## P4/mmm Sr2Nb5O9(001) on F-43m NbFeSb(100)
r²SCAN+rVV10 results
remark: this method failed a lab check: work of separation
ideal work of separation (W_sep): 1.94 J/m²

## α-CaF2(110)/B3 AlSb(110)
r²SCAN+rVV10 results
ideal work of separation (W_sep): 0.573 J/m²
d_min (film–substrate): 1.76 Å
interfacial dipole shift: -2.00 eV

## P-4m2 AlGaAs2(112) [zincblende (110)] on Fd-3m MgAl2O4(110)
r²SCAN+rVV10 results
ideal work of separation (W_sep): 1.40 J/m²
d_min (film–substrate): 1.80 Å
interfacial dipole shift: 1.39 eV

## orthorhombic MgSiN2(010)/orthorhombic Rb2PtS2(001)
r²SCAN+rVV10 results
ideal work of separation (W_sep): 0.409 J/m²
d_min (film–substrate): 2.63 Å
interfacial dipole shift: 2.59 eV

## cubic TiPtSn(110)/orthorhombic YAlO3(001)
r²SCAN+rVV10 results
ideal work of separation (W_sep): 1.85 J/m²
d_min (film–substrate): 1.91 Å
interfacial dipole shift: 0.656 eV

## tetragonal CoSn2(110)/body-centered cubic W(110)
r²SCAN+rVV10 results
ideal work of separation (W_sep): 3.39 J/m²
d_min (film–substrate): 2.44 Å
contact potential difference Φ(film) − Φ(substrate): -0.57 eV

## face-centered cubic Pt(100)/tetragonal BaTe2(100)
r²SCAN+rVV10 results
remark: this method failed a lab check: work of separation
ideal work of separation (W_sep): 2.20 J/m²

## tetragonal Sr2ZnN2(001)/rhombohedral Sb2Te3(0001)
r²SCAN+rVV10 results
ideal work of separation (W_sep): 0.681 J/m²
d_min (film–substrate): 3.42 Å
interfacial dipole shift: -2.71 eV

## NbRuTe4 bilayer
r²SCAN+rVV10 results
remark: this method failed a lab check: work of separation
work of adhesion (Wad): 0.375 J/m²

## tetragonal MgF2(110)/tetragonal MgH2(110)
r²SCAN+rVV10 results
ideal work of separation (W_sep): 1.52 J/m²
d_min (film–substrate): 1.95 Å
interfacial dipole shift: 0.412 eV

## Fm-3m SrCl2(110) on Pca21 ZrO2(110), fit 4
r²SCAN+rVV10 results
ideal work of separation (W_sep): 0.985 J/m²
d_min (film–substrate): 2.40 Å
interfacial dipole shift: 0.112 eV

## cubic spinel ZnAl2S4(111)/hexagonal SrIn2P2(0001)
r²SCAN+rVV10 results
ideal work of separation (W_sep): 1.31 J/m²
d_min (film–substrate): 2.46 Å
interfacial dipole shift: -0.11 eV

## P6/mmm TaB2(10-11) on P63/mmc WSe2(0001)
r²SCAN+rVV10 results
remark: this method failed a lab check: work of separation
ideal work of separation (W_sep): 0.61 J/m²

## cubic Sc3InN(110)/cubic TiC(100), fit 2
r²SCAN+rVV10 results
ideal work of separation (W_sep): 1.89 J/m²
d_min (film–substrate): 2.19 Å
contact potential difference Φ(film) − Φ(substrate): -1.86 eV

## tetragonal SnO2(101)/orthorhombic BiTaO4(010)
r²SCAN+rVV10 results
ideal work of separation (W_sep): 1.33 J/m²
d_min (film–substrate): 2.16 Å
interfacial dipole shift: 2.32 eV

## Fm-3m MnO(100) on Fm-3m RbF(100)
r²SCAN+rVV10 results
ideal work of separation (W_sep): 0.39 J/m²
d_min (film–substrate): 2.09 Å
interfacial dipole shift: 1.20 eV

## orthorhombic Ni2Si(100)/β-Li3Sb(100)
r²SCAN+rVV10 results
remark: this method failed a lab check: work of separation
ideal work of separation (W_sep): 2.00 J/m²

## cubic Rb2O(100)/B3 AlSb(110)
r²SCAN+rVV10 results
ideal work of separation (W_sep): 0.330 J/m²
d_min (film–substrate): 3.60 Å
interfacial dipole shift: -2.75 eV

## tetragonal AlGaAs2(112) [zincblende (110)]/hexagonal WS2(0001)
r²SCAN+rVV10 results
ideal work of separation (W_sep): 0.246 J/m²
d_min (film–substrate): 3.39 Å
interfacial dipole shift: -0.0327 eV

## Cmcm BaPd(010) on Pm-3n Nb3Sn(110)
r²SCAN+rVV10 results
ideal work of separation (W_sep): 1.80 J/m²
d_min (film–substrate): 2.69 Å
contact potential difference Φ(film) − Φ(substrate): -1.61 eV

## Amm2 BaTiO3(100) on Pm-3m KHgF3(100)
r²SCAN+rVV10 results
ideal work of separation (W_sep): 1.50 J/m²
d_min (film–substrate): 1.89 Å
interfacial dipole shift: 0.427 eV

## Fm-3m PbTe(100) on Fm-3m NaF(100)
r²SCAN+rVV10 results
ideal work of separation (W_sep): 0.291 J/m²
d_min (film–substrate): 3.02 Å
interfacial dipole shift: 0.928 eV

## TiO2(112) [I4_1/amd]/NaCl-type KH(110)
r²SCAN+rVV10 results
ideal work of separation (W_sep): 0.626 J/m²
d_min (film–substrate): 1.80 Å
interfacial dipole shift: 2.16 eV

## face-centered cubic Pt(111)/B2 LiTl(100), fit 4
r²SCAN+rVV10 results
ideal work of separation (W_sep): 2.87 J/m²
d_min (film–substrate): 2.69 Å
contact potential difference Φ(film) − Φ(substrate): 1.93 eV

## Pm-3m YB6(111) on I41/amd YPO4(110)
r²SCAN+rVV10 results
remark: this method failed a lab check: work of separation
ideal work of separation (W_sep): 1.09 J/m²

## orthorhombic AlInN2(100) [wurtzite (11-20)]/antifluorite K2Te(110)
r²SCAN+rVV10 results
ideal work of separation (W_sep): 0.65 J/m²
d_min (film–substrate): 2.83 Å
interfacial dipole shift: 0.76 eV

## AuTeI bilayer
r²SCAN+rVV10 results
work of adhesion (Wad): 0.254 J/m²
shear stiffness: 10.5 GPa/nm
van der Waals gap (nucleus to nucleus): 2.532 Å

## P41212 TeO2(100) on Pbcn BiVO4(010)
r²SCAN+rVV10 results
ideal work of separation (W_sep): 0.35 J/m²
d_min (film–substrate): 2.37 Å
interfacial dipole shift: -0.55 eV

## orthorhombic PrScO3(100)/tetragonal BaTiO3(110)
r²SCAN+rVV10 results
ideal work of separation (W_sep): 2.86 J/m²
d_min (film–substrate): 1.97 Å
interfacial dipole shift: -0.02 eV

## cubic TiW(100) [bcc (100)]/tetragonal Ba2SnO4(001)
r²SCAN+rVV10 results
remark: this method failed a lab check: work of separation
ideal work of separation (W_sep): 1.43 J/m²

## monoclinic Al2O3(100)/cubic BaO(100)
r²SCAN+rVV10 results
ideal work of separation (W_sep): 0.941 J/m²
d_min (film–substrate): 1.86 Å
interfacial dipole shift: 2.86 eV

## hexagonal BN(0001)/rhombohedral RbLaSe2(0001)
r²SCAN+rVV10 results
ideal work of separation (W_sep): 0.177 J/m²
d_min (film–substrate): 3.27 Å
interfacial dipole shift: 0.0904 eV